Calculated properties

Formula	Symmetry	Theory	Remark	Result
α-copper(II) iodate	-	r²SCAN+U+rVV10	-	largest atomic moment 0.74 μB; magnetisation 0.00 T; lead of parallel spins over the best other order -1 meV per magnetic atom
orthorhombic Ru₃Se₅F₂	Pmma	r²SCAN+rVV10	the magnetic order is undecided	largest atomic moment 0.38 μB; magnetisation 0.11 T; size of the spin polarisation at Fermi level 27 %; lead of parallel spins over the best other order 0.0 meV per magnetic atom
Mn2GaSbO6	R3	r²SCAN+U	-	largest atomic moment 4.21 μB; magnetisation 0.00 T; lead of parallel spins over the best other order -24 meV per magnetic atom